Computed values

Crystal & Symmetry & Method & Refractive index at 589 nm (across c) & Refractive index at 589 nm (along c) \\
\hline
Fr2OsF6 & P-3m1 & r²SCAN shifted to the HSE06 gap & 1.63 & 1.61 \\